Calculated properties

- rhombohedral Al5Se8 in R-3m: r2SCAN+rVV10, with independent particles film's extinction coefficient k at 193 nm 2.19, film's refractive index n at 193 nm 2.67, thickness for an optical density of 3 at 193 nm 47 nm
- cubic Gd2Ti2O7 in Fd-3m: r2SCAN with the gap of HSE06, with independent particles film's extinction coefficient k at 193 nm 0.85, film's refractive index n at 193 nm 2.05
- orthorhombic CsHgTl4 in Pmma: r2SCAN, with independent particles film's extinction coefficient k at 193 nm 1.30, film's refractive index n at 193 nm 0.69, thickness for an optical density of 3 at 193 nm 89 nm
- rhombohedral CaNbN2 in R-3m: r2SCAN, with independent particles film's extinction coefficient k at 193 nm 1.53, film's refractive index n at 193 nm 2.85, thickness for an optical density of 3 at 193 nm 66 nm